First-principles data

Calculations on aluminum on the zinc site in spinel ZnIn2S4 with r2SCAN with HSE06 band edges yield a transition level above valence band (+1/0) of 2.35 eV and a transition level below conduction band (+1/0) of 0.01 eV.
Calculations on interstitial silver in delafossite AgScO2 (R-3m) with r2SCAN with HSE06 band edges yield a transition level above valence band (+1/0) of 2.68 eV, a transition level below conduction band (+1/0) of 0.83 eV, a transition level above valence band (0/-1) of 2.96 eV and a transition level below conduction band (0/-1) of 0.55 eV.
Calculations on Sr on In's site in amorphous InGaZnO4 (mean over sites) with HSE (remark: this method failed its lab check; a learned potential made the glass) yield a transition level above valence band (0/-1) of 0.82 eV and a transition level below conduction band (0/-1) of 1.87 eV.
With r2SCAN+rVV10 with HSE06 band edges, we obtain for La on Ba's site in BaTb2S4 (Pnma) (remark: 4f levels left out) a transition level above valence band (+1/0) of 2.55 eV and a transition level below conduction band (+1/0) of 0.03 eV.
Calculations on carbon on the nitrogen site neighboring carbon on the nitrogen site in wurtzite AlN (P6_3mc) with r²SCAN yield a transition level above valence band (+2/0) of 0.80 eV, a transition level above valence band (0/-1) of 1.22 eV and a transition level above valence band (-1/-2) of 2.30 eV.
Calculations on tantalum on the molybdenum site in 2H-MoSe2 with r2SCAN+rVV10 with HSE06 band edges yield a transition level above valence band (0/-1) of 0.08 eV and a transition level below conduction band (0/-1) of 1.31 eV.
With r2SCAN with HSE06 band edges, we obtain for interstitial titanium in monoclinic Ba2TiO4 a transition level above valence band (+1/0) of 4.75 eV, a transition level below conduction band (+1/0) of 0.99 eV, a transition level above valence band (0/-1) of 4.95 eV, a transition level below conduction band (0/-1) of 0.78 eV, a transition level above valence band (-1/-2) of 5.45 eV and a transition level below conduction band (-1/-2) of 0.29 eV.
With HSE, we obtain for magnesium on the zinc site neighboring nitrogen on the oxygen site in zincite (ZnO) a transition level above valence band (0/-1) of 1.56 eV and a transition level below conduction band (0/-1) of 0.97 eV.
Calculations on a hydrogen interstitial in BiTaO4 (Pnna) with DD-RSH-CAM yield a transition level above valence band (+1/-1) of 4.29 eV and a transition level below conduction band (+1/-1) of 0.93 eV.
Calculations on S vacancy in Sr2Bi2O2S3 (C2/m) (site 4i at 0.37 0 0.29) with HSE (remark: further charges may be stable) yield a transition level above valence band (+2/0) of 1.23 eV, a transition level below conduction band (+2/0) of 0.85 eV, a transition level above valence band (0/-2) of 1.73 eV and a transition level below conduction band (0/-2) of 0.35 eV.
Calculations on Er on Ba's site in Ba2GaGeN (P21/m) (site 2e at 0.2 0.25 0.96) with r2SCAN+rVV10 with HSE06 band edges (remark: 4f levels left out) yield a transition level above valence band (+1/0) of 0.37 eV and a transition level below conduction band (+1/0) of 0.01 eV.
Calculations on C on Si's site next to interstitial Li in alpha-quartz SiO2 (P3221) with r²SCAN (remark: C_Si–Li_i can rearrange into a lower defect) yield a transition level above valence band (+1/0) of 4.65 eV and a transition level above valence band (0/-1) of 4.89 eV.
With HSE, we obtain for selenium on the chlorine site in AcCl3 (P6_3/m) (remark: further charges may be stable) a transition level above valence band (+3/+2) of 1.15 eV, a transition level below conduction band (+3/+2) of 5.22 eV, a transition level above valence band (+2/+1) of 1.36 eV, a transition level below conduction band (+2/+1) of 5.01 eV, a transition level above valence band (+1/0) of 2.05 eV and a transition level below conduction band (+1/0) of 4.32 eV.
Calculations on a vacant oxygen site in Ca2ZrO4 (Pbam) (site 4g at 0.23 0.04 0) with HSE (remark: further charges may be stable) yield a transition level above valence band (+2/+1) of 3.27 eV, a transition level below conduction band (+2/+1) of 2.20 eV, a transition level above valence band (+1/0) of 4.14 eV and a transition level below conduction band (+1/0) of 1.33 eV.
Calculations on a hydrogen interstitial in high-temperature monoclinic BiPO4 with HSE yield a transition level above valence band (+1/-1) of 3.93 eV and a transition level below conduction band (+1/-1) of 1.35 eV.
Calculations on a vacant germanium site in LT-TiPtGe with r2SCAN with HSE06 band edges (remark: further charges may be stable) yield a transition level above valence band (-2/-3) of 1.06 eV, a transition level below conduction band (-2/-3) of 0.57 eV, a transition level above valence band (-3/-4) of 1.17 eV and a transition level below conduction band (-3/-4) of 0.45 eV.
Calculations on interstitial aluminum in Ru3Al2Si3 (P-1) with r2SCAN with HSE06 band edges (remark: further charges may be stable) yield a transition level above valence band (+3/+1) of 0.41 eV and a transition level below conduction band (+3/+1) of 0.19 eV.
With HSE, we obtain for C on O's site in LiTa3O8 (C2/c) (site 8f at 0.12 0.2 0.6) (remark: further charges may be stable) a transition level above valence band (+4/+2) of 2.96 eV, a transition level below conduction band (+4/+2) of 1.98 eV, a transition level above valence band (+2/-2) of 3.24 eV and a transition level below conduction band (+2/-2) of 1.70 eV.
Calculations on Bi on Sc's site in BiScO3 (R3c) with HSE yield a transition level above valence band (+2/0) of 1.63 eV and a transition level below conduction band (+2/0) of 2.65 eV.
With DD-RSH-CAM, we obtain for Mg on Ga's site in Ga5As3S3 (Pmm2) (site 2g at 0 0.35 0.03) (remark: further charges may be stable) a transition level above valence band (0/-1) of 0.40 eV and a transition level below conduction band (0/-1) of 1.58 eV.
Calculations on fluorine on the oxygen site in ZrSi2O6 (C2/c) (site 8f at 0.14 0.26 0.21) with r2SCAN with HSE06 band edges (remark: further charges may be stable) yield a transition level above valence band (+1/0) of 4.62 eV and a transition level below conduction band (+1/0) of 2.16 eV.
Calculations on nickel on the tin site in Ag2ZnSnS4 (I-42m) with r2SCAN with HSE06 band edges yield a transition level above valence band (+1/0) of 0.27 eV, a transition level below conduction band (+1/0) of 1.07 eV, a transition level above valence band (0/-1) of 0.68 eV and a transition level below conduction band (0/-1) of 0.66 eV.
Calculations on carbon on the nitrogen site in SrMg3TiN4 (I4_1/a) (site 16f at 0.08 0.08 0.69) with DD-RSH-CAM yield a transition level above valence band (+1/0) of 1.08 eV, a transition level below conduction band (+1/0) of 2.99 eV, a transition level above valence band (0/-1) of 1.82 eV and a transition level below conduction band (0/-1) of 2.25 eV.
Calculations on Br vacancy in C28H20Br2HgN8O2 (P-1) with HSE yield a transition level above valence band (+1/-1) of 1.33 eV and a transition level below conduction band (+1/-1) of 1.16 eV.